WN in P6$_{3}$mc, (10$\bar{1}$0) surface, 7.6 Å thick layer by PBE => surface formation energy 1.31 J m⁻²
V$_{6}$BiSb in P$\bar{6}$m2 by PET-OMat-S (machine-learned potential) => E$_{f}$ 0.05 eV/atom